First-principles data

Task: estimate the Stillinger-Weber (force field) result for Hg3Zn3SSe5 (space group P3m1).
Answer: unit cell volume 297.6 Å³, number of formula units Z 1 and volume per atom 24.80 Å³

Task: estimate the HISS result for Nb3TiMo4 (space group P4/mmm).
Answer: unit cell volume 129.3 Å³ and number of atoms in the cell 8

Task: estimate the GGA-PBEsol result for CaV$_3$O$_8$ (space group C2/m).
Answer: unit cell volume (Z = 2) 316.9 Å³ and volume per atom 13.20 Å³

Task: estimate the r²SCAN result for Ru$_3$AlC (space group Pm$\bar{3}$m).
Answer: unit cell volume (5 atoms) 63.50 Å³

Q: What does GGA-PBE give for ordered Sr$_{0.5}$Ca$_{0.5}$RuO$_3$ (space group I$\bar{4}$2m)?
A: The unit cell volume is 240.9 Å³ and the number of atoms in the cell is 20.

Q: What does r²SCAN give for Sr$_3$YScAs$_4$ (space group P2$_1$/m)?
A: The unit cell volume is 2084 Å³ and the number of atoms in the cell is 72.

Task: estimate the optB88-vdW result for CaLa3Se4 (space group Cmmm).
Answer: unit cell volume 450.5 Å³ and number of atoms in the cell 16

Task: estimate the HSE06+D3(BJ) result for ZrSn$_2$S$_3$Se$_3$ (space group R3).
Answer: unit cell volume (hexagonal axes) 632.1 Å³, number of formula units Z 3 and volume per atom 23.41 Å³

Task: estimate the HSE result for RbAlBiH (space group P3m1).
Answer: unit cell volume 113.4 Å³, number of formula units Z 1 and volume per atom 28.34 Å³

Q: What does GGA-PBE give for CrAsTe (space group P2$_1$3)?
A: The unit cell volume is 259.4 Å³ and the number of atoms in the cell is 12.

Q: What does GGA-PBE give for NpIrSi (space group Pnma)?
A: The unit cell volume (Z = 4) is 211.2 Å³.

Q: What does PET-MAD-S 1.6 (machine-learned potential) give for Pb3Ge2S3Se2 (space group R3m)?
A: The unit cell volume (hexagonal axes) is 758.7 Å³ and the number of formula units Z is 3.

Task: estimate the r²SCAN result for ScGaSi$_2$O$_7$ (space group C2).
Answer: unit cell volume 238.2 Å³ and number of formula units Z 2

Q: What does r²SCAN give for CdMn$_2$Rh$_3$ (space group P4/mmm)?
A: The unit cell volume (Z = 1) is 88.31 Å³.

Task: estimate the r²SCAN result for hexagonal NbB$_2$.
Answer: unit cell volume (Z = 1) 27.66 Å³

Task: estimate the DFT-LDA result for UCuSb$_2$ (space group P4/nmm).
Answer: unit cell volume 167.0 Å³ and number of formula units Z 2

Q: What does PET-OMat-S (machine-learned potential) give for HfWO4 (space group P4/mmm)?
A: The unit cell volume is 65.02 Å³ and the number of formula units Z is 1.

Q: What does PET-MAD-S 1.6 (machine-learned potential) give for CaRhN (space group P4$_2$/mmc)?
A: The unit cell volume is 94.38 Å³ and the number of formula units Z is 2.

Task: estimate the r2SCAN+D3(BJ) result for VBr$_2$ (space group P$\bar{3}$m1).
Answer: unit cell volume (Z = 1) 76.68 Å³ and volume per atom 25.56 Å³

Task: estimate the GGA-PBEsol result for Pd$_3$Au$_2$Ga$_2$ (space group C2/m).
Answer: unit cell volume 218.8 Å³ and number of atoms in the cell 14

Task: estimate the GGA-PBEsol result for SnGeSe2 (space group R-3m).
Answer: unit cell volume (hexagonal axes) 286.1 Å³, number of formula units Z 3 and volume per atom 23.84 Å³

Q: What does DFT-LDA give for Sc$_2$Ge$_2$S$_5$ (space group P$\bar{3}$m1)?
A: The unit cell volume (9 atoms) is 174.3 Å³.

Task: estimate the HSEsol result for Cu$_2$BeSiTeSe$_3$ (space group Pc).
Answer: unit cell volume (16 atoms) 328.6 Å³

Q: What does GGA-PBEsol give for CaNi$_2$P$_2$ (space group I4/mmm)?
A: The unit cell volume (Z = 2) is 138.4 Å³.

Task: estimate the GGA-PBEsol result for Hf$_4$B$_3$C (space group Pm$\bar{3}$m).
Answer: unit cell volume (Z = 1) 106.4 Å³

Q: What does GGA-PBEsol give for HfZr$_2$C$_3$ (space group I4/mmm)?
A: The unit cell volume is 150.7 Å³ and the number of atoms in the cell is 12.

Task: estimate the r²SCAN result for K$_3$Er$_2$(PO$_4$)$_3$ (space group C2/c).
Answer: unit cell volume (Z = 4) 1189 Å³

Task: estimate the r²SCAN result for ZrCoSn (space group P$\bar{6}$2m).
Answer: unit cell volume (9 atoms) 158.8 Å³

Q: What does GGA-PBEsol give for TlCaSbCl$_6$ (space group P312)?
A: The unit cell volume is 282.3 Å³ and the number of formula units Z is 1.

Q: What does WC give for HfPd$_4$Al$_3$ (space group R$\bar{3}$m)?
A: The unit cell volume (hexagonal axes) is 365.5 Å³ and the number of formula units Z is 3.

Task: estimate the GGA-PBEsol result for InGa3P3As (space group R3m).
Answer: unit cell volume (hexagonal axes) 527.8 Å³ and number of formula units Z 3

Q: What does r²SCAN give for NbTe (space group P63/m)?
A: The unit cell volume is 367.9 Å³, the number of formula units Z is 6 and the volume per atom is 30.66 Å³.